Simulation summary

orthorhombic Ba2Rb2SbP (Cmm2, no. 35) (element: Ba) was studied in r²SCAN+rVV10, harmonic, at constant volume, where its harmonic heat capacity C_V at 298 K (r2SCAN) equals 147.0 J/(mol K).
tetragonal Ti5CN4 (I4/m, no. 87) was studied in r²SCAN, harmonic, at constant volume, where its harmonic heat capacity C_V at 298 K (r2SCAN) equals 180 J/(mol K).
cubic NiH (Fm-3m, no. 225) (element: H) was studied in r²SCAN, harmonic, at constant volume, where its harmonic heat capacity C_V at 298 K (r2SCAN) equals 34.0 J/(mol K).
Within r²SCAN, harmonic, at constant volume, monoclinic IrY6S5 (C2/m, no. 12) is found to have a harmonic heat capacity C_V at 298 K (r2SCAN) of 280 J/(mol K).